Meep, on r²SCAN+rVV10 predicts that Ba5CdZn2 (space group I4/mcm, No. 140) has a wire-grid extinction ratio (ER) at λ = 193 nm of -2.2 dB and a wire grid polarizer transmission (193 nm) of 10 %.
Meep, on r²SCAN+rVV10 with the gap of HSE06 predicts that Pb4GeTeS4 (space group R3m, No. 160) has a wire-grid extinction ratio (ER) at λ = 193 nm of 9.5 dB and a wire grid polarizer transmission (193 nm) of 24 %.